## C₄H₃KN₂O₂S (P2/c, no. 13)
r²SCAN+rVV10 results
electron mass 3° off the c-axis: 4.9 m0
electron effective mass along b: 13 m0
CB effective mass me* at 3° from the a* direction: 14 m0

## CaYGa (Cmcm, no. 63)
r2SCAN meta-GGA results
400–700 nm absorption cross section per volume of a sphere in water in the small-particle limit: 29 μm²/μm³
700–1350 nm absorption cross section per volume of a sphere in water in the small-particle limit: 9.4 μm²/μm³